YRh2Si (space group R-3m) / r²SCAN+rVV10 / current spin polarization P (majority minus minority) 0.0 % / root-mean-square Fermi speed ⟨v_F²⟩^(1/2) 4.24 10⁵ m/s / smallest principal value of the plasma frequency tensor 2.52 eV / electron mean free path–resistivity product λρ_0 16.9 10⁻¹⁶ Ω m² / best-axis ρλ product 8.7 10⁻¹⁶ Ω m² / product of bulk resistivity and mean free path along the least favourable axis 31.6 10⁻¹⁶ Ω m²
HfPtSi (space group F-43m), biaxially strained by +2.4% in the (001) plane / DFT-PBEsol / average electron effective mass 1.23 mₑ